Computed values

Task: estimate the DFT-PBEsol result for Nb2CrMn3Ru6 (space group C2/m).
Answer: average nearest-neighbor distance around Nb (CN = 8) 2.627 Å and average nearest-neighbor distance around Cr (CN = 8) 2.601 Å